DFT results

Compound  Symmetry  Functional  Result
InCu3AuPd  P3m1  r²SCAN  cell volume (Z = 1) 87.22 Å³
cobalt  Fm-3m  MEAM (force field)  cell volume (4 atoms) 44.23 Å³
InHfB  P-3m1  r²SCAN+rVV10  cell volume (Z = 2) 96.90 Å³
Al3CuRu2  Cmmm  PBEsol  cell volume (12 atoms) 156.6 Å³
BaPbC2O6  P-1  r²SCAN+rVV10  cell volume 288.0 Å³; number of formula units Z 2; volume per atom 14.40 Å³
wurtzite CdSe  P63mc  rVV10  cell volume 120.7 Å³; number of atoms in the cell 4
Hg2Mg  Pnma  PBE  cell volume (12 atoms) 275.0 Å³
AgPN2  I-42d  PBEsol  cell volume (Z = 4) 173.9 Å³; volume per atom 10.87 Å³
CdRh2Zn  Fm-3m  HISS  cell volume 236.5 Å³; number of formula units Z 4
NiOF3  P-1  r²SCAN+U+rVV10  cell volume (20 atoms) 235.0 Å³; volume per atom 11.75 Å³
Cu3Au-type Cu3Pt  -  rev-vdW-DF2  cell volume 50.88 Å³; number of atoms in the cell 4
BaMgO2  P4/nmm  MACE-MPA-0 (machine-learned potential)  cell volume (Z = 2) 126.3 Å³
ZrY  Cmcm  r²SCAN  cell volume (Z = 4) 223.0 Å³; volume per atom 27.88 Å³
CsNS3  R3m  HSE06  cell volume (hexagonal axes, 15 atoms) 477.3 Å³
thallium hexachlorostannate  Fm-3m  r²SCAN+rVV10  cell volume 961.6 Å³; number of atoms in the cell 36
HfZrS2Te2  P3m1  r²SCAN+rVV10  cell volume 163.0 Å³; number of formula units Z 1